Calculated properties

Calculations on La5Lu3Si8O28 in P1 with HSE06 yield a calculated band gap of 6.53 eV.
Calculations on magnesium manganese nitride (MgMnN2) in R-3m with HSE06 yield a calculated band gap of 1.98 eV.